Y2ScHf3Ir6 (Immm) by PBEsol => unit cell volume (Z = 2) 423.0 Å³
orthorhombic Mo2Sn3Pb (#42) by HSEsol => unit cell volume 489.5 Å³, number of atoms in the cell 24
monoclinic Cs4GeO4 (#15) by B3LYP => unit cell volume (36 atoms) 929.9 Å³
orthorhombic Ba2ZnAs2 (#72) by HSE06 => unit cell volume (Z = 4) 615.4 Å³